Calculated properties

- cubic ScZrPtCu (space group F-43m, cubic): r²SCAN imaginary part of the interband dielectric function at 0.5 eV 112, imaginary part of the interband dielectric function at 0.75 eV 48, imaginary part of the interband dielectric function at 1 eV 43, imaginary part of the interband dielectric function at 1.25 eV 20, imaginary part of the interband dielectric function at 1.5 eV 12, imaginary part of the interband dielectric function at 2 eV 6.9
- hexagonal Gd3MnGaS7 (space group P63, hexagonal): r²SCAN in-plane (ab) electron effective mass 49 m0, electron effective mass along [001] 1.7 m0
- cubic HfOS (space group P213, cubic), n-type conduction: r²SCAN + spin-orbit coupling maximum PF/τ at room temperature 15 ×10¹⁰ W/(m K² s), maximum PF/τ at 600 K 38 ×10¹⁰ W/(m K² s), maximum PF/τ at 900 K 57 ×10¹⁰ W/(m K² s)
- ScNbIr2Bi2 (space group Pmn21): r²SCAN shifted to the HSE06 gap + spin-orbit coupling theoretical absorption edge offset above E_g 0.16 eV, threshold energy for direct absorption of 10 per micrometer 1.78 eV, direct absorption coefficient at 589 nm 28 per μm, ideal solar conversion efficiency of a 0.5 micron thick PV cell without phonon-assisted absorption 23.3 %
- cubic LaZn3O4 (space group Pm-3n, cubic): SevenNet-0 (machine-learned potential) lowest zone-center optical phonon frequency (negative if imaginary) 36.53 cm⁻¹
- orthorhombic Al2SSe2 (space group Imm2, orthorhombic): GGA-PBEsol V/N 23.7 Å3/atom
- orthorhombic Ti3Ta (space group Pmm2, orthorhombic): r²SCAN imaginary part of the interband dielectric function at 3 eV 19, imaginary part of the interband dielectric function at 5 eV 10
- rhombohedral CuZnTi(PO4)3 (space group R3c, rhombohedral): r²SCAN mean atoms-in-molecules (AIM) basin volume for Cu 7.5 Å³, mean atoms-in-molecules (AIM) basin volume for Zn 10.0 Å³, mean atoms-in-molecules (AIM) basin volume for Ti 6.8 Å³, mean atoms-in-molecules (AIM) basin volume for P 2.8 Å³, mean atoms-in-molecules (AIM) basin volume for O 14.8 Å³